r2SCAN gives CaYON in P4/mmm a mean longitudinal polar phonon of 68 meV.

r²SCAN+rVV10 and r²SCAN predicts that Ba3Si2P4 in C2/c has a mean longitudinal polar phonon of 23 meV.

r²SCAN+rVV10 and r²SCAN gives BaIn2Te4 in P4/nbm a mean longitudinal polar phonon of 18 meV.

r²SCAN+rVV10 and r²SCAN gives vacancy-ordered double perovskite rubidium hexachloropalladate a mean longitudinal polar phonon of 15 meV.

r2SCAN gives Ga2MoO6 in P42/mnm a mean longitudinal polar phonon of 71 meV.

r2SCAN predicts that Ta2Ru3Sn2 in R3m has a mean longitudinal polar phonon of 31 meV.

r2SCAN predicts that hexagonal dysprosium oxide has a mean longitudinal polar phonon of 66 meV.

r2SCAN predicts that double perovskite Ba2ScNbO6 has a mean longitudinal polar phonon of 76 meV.

r2SCAN predicts that AgIrS2 in P21/m has a mean longitudinal polar phonon of 24 meV.

r²SCAN+rVV10 and r²SCAN gives SrCa2As2 in P-3m1 a mean longitudinal polar phonon of 25 meV.

r2SCAN predicts that cesium tetrafluoroaurate (CsAuF4) in Immm has a mean longitudinal polar phonon of 19 meV.

r2SCAN predicts that Cu3MgScSe4 in P-43m has a mean longitudinal polar phonon of 29 meV.